1. strontium chloride (111) deposited on Al₅C₃N(0001): r2SCAN+rVV10 with HSE06 band edges valence band offset (SrCl₂ relative to Al₅C₃N) -3.43 eV, conduction band offset (SrCl₂ relative to Al₅C₃N) 0.919 eV
2. tin selenide (010) (Cmcm) deposited on gallium phosphide (110): r2SCAN+rVV10 with HSE06 band edges valence band offset (SnSe relative to GaP) 1.09 eV, conduction band offset (SnSe relative to GaP) -0.63 eV
3. Cmcm SnSe(010) on P63/mmc Na3P(0001), fit 2: r2SCAN+rVV10 with HSE06 band edges valence band offset (SnSe relative to Na₃P) 0.227 eV, conduction band offset (SnSe relative to Na₃P) -0.441 eV
4. hexagonal molybdenum ditelluride (0001) deposited on barium aluminate (0001): r2SCAN+rVV10 with HSE06 band edges valence band offset (MoTe₂ relative to BaAl₂O₄) 1.93 eV, conduction band offset (MoTe₂ relative to BaAl₂O₄) -2.49 eV
5. tin dioxide (100) deposited on Cs₂P₃(001): r2SCAN+rVV10 with HSE06 band edges valence band offset (SnO₂ relative to Cs₂P₃) -2.97 eV, conduction band offset (SnO₂ relative to Cs₂P₃) -1.51 eV
6. zinc selenide (110) deposited on AlInAs₂(100) [zincblende (110)]: r2SCAN+rVV10 with dielectric-dependent hybrid r2SCAN band edges (remark: not checked against measurements) valence band offset (ZnSe relative to AlInAs₂) -1.04 eV, conduction band offset (ZnSe relative to AlInAs₂) 0.12 eV
7. rhombohedral alumina(0001) deposited on silver cobalt oxide (0001): r2SCAN+rVV10 with HSE06 band edges valence band offset (Al₂O₃ relative to AgCoO₂) -3.32 eV, conduction band offset (Al₂O₃ relative to AgCoO₂) 2.08 eV
8. cubic germanium telluride (111) deposited on Cu₂MgSiS₄(010): r2SCAN+rVV10 with HSE06 band edges valence band offset (GeTe relative to Cu₂MgSiS₄) 1.43 eV, conduction band offset (GeTe relative to Cu₂MgSiS₄) -1.39 eV